Q: What does r²SCAN give for Y4MgRuCu2 (R-3m)?
A: The intensity reflection coefficient at 450 nm is 48 %, the intensity reflection coefficient at 550 nm is 48 %, the intensity reflection coefficient at 633 nm is 50 % and the intensity reflection coefficient at 650 nm is 50 %.